compound  symmetry  system  theory  result  experiment
BiMnO5V  P-1, no. 2  -  r2SCAN+U  mass density 5.80 g/cm³; energy above the lowest-energy combination of other phases -20 meV per atom  -
MgY2  P4/mmm, no. 123  -  DFT (r2SCAN)  average interband ε₂ between 800 and 2500 nm 27  -
ZrTiTe4  C2/m  +2.4% uniaxial strain along [100]  rVV10  longest Zr–neighbour distance in the first coordination sphere 2.918 Å; average transverse strain -0.526 %  -
SiTa2  Pnma, no. 62  -  DFT (r2SCAN)  bulk modulus K 221 GPa  -
O3Sc2  R-3c, no. 167  -  DFT (r2SCAN)  low-frequency dielectric constant 19.0  O3Sc2 (Ia-3): static permittivity 14.5
Cs2LiCmI6  Fm-3m, no. 225  -  r2SCAN+rVV10  average Bader charge of Cs 0.86 e; average Bader charge of Li 0.91 e; mean net Bader charge per curium atom 1.78 e; average Bader charge of I -0.73 e  -
C2NNbTi2  P3m1, no. 156  -  DFT-PBEsol  ρ0λ within the basal plane 9.559 10⁻¹⁶ Ω m²; out-of-plane (c-axis) ρλ product 11.94 10⁻¹⁶ Ω m²; Poisson's ratio (Voigt–Reuss–Hill average) 0.220; polycrystalline longitudinal sound velocity 9.434 km s⁻¹; speed of sound (shear waves, polycrystal) 5.652 km s⁻¹; Debye temperature from elastic constants 860.8 K  -
Al3Co4Si  P4/mmm, no. 123  -  DFT (r2SCAN)  occupation n_3d per Co atom 8.1; centre of gravity of the occupied Co 3d states with respect to the Fermi energy -2.15 eV; occupation n_3p per Al atom 2.3; centre of gravity of the occupied Al 3p states with respect to the Fermi energy -4.58 eV; occupation n_3p per Si atom 2.9; centre of gravity of the occupied Si 3p states with respect to the Fermi energy -5.44 eV  -
AgCu6Ga6  Immm, no. 71  -  DFT (r2SCAN)  ⟨V_Bader⟩(Cu) 12.7 Å³; ⟨V_Bader⟩(Ag) 18.1 Å³; ⟨V_Bader⟩(Ga) 14.7 Å³  -
O4Rh2Zn  Fd-3m, no. 227  point defect Rh_Zn  r2SCAN with HSE06 band edges  (0/-1) CTL above the VBM 2.31 eV; (0/-1) CTL below the CBM 0.59 eV  -
Hf4InRh5  P4/mmm, no. 123  -  DFT (r2SCAN)  reflectance at a wavelength of 450 nm 38 %; reflectance at a wavelength of 550 nm 39 %; reflectance at a wavelength of 633 nm 46 %; reflectance at a wavelength of 650 nm 49 %  -
HfNbMn4  F-43m  -  DFT (r2SCAN)  computed electronic band gap 0.00 eV  -
GaS2Sc3  Immm, no. 71  -  DFT (r2SCAN)  unscreened Drude ħω_p 3.03 eV; lowest principal unscreened plasma frequency 2.67 eV; first (lowest) plasmon energy 4.60 eV; photon-energy span of the clear window above the plasmon 0.00 eV; solar-weighted absorptance of an optically thick sample 51 %; fraction of daylight transmitted by a 10-nm-thick film 33 %  -
AgTe2Tm  P-421m, no. 113  -  r2SCAN+rVV10 and r2SCAN  dimensionless Fröhlich coupling strength for electrons 0.755; polaron binding energy E_pol (electron) 14 meV; effective mass of the electron polaron 0.40 m_e; hole–LO-phonon Fröhlich coupling αh 0.780; polaron binding energy for holes 14 meV; polaron-renormalised hole mass 0.45 m_e  -
O12Pu3Rb2Ti  R-3m, no. 166  -  DFT (r2SCAN)  magnetic moment 0.00 μB per atom  -
MgO3S  P21/c, no. 14  -  r2SCAN shifted to the HSE06 gap  long-wavelength limit of the optical refractive index n∞ 1.67; ε∞ 2.79; refractive index at a wavelength of 589 nm 1.69; Δn (long-wavelength limit) 0.076; Δn(589 nm) 0.079; Vd 55  -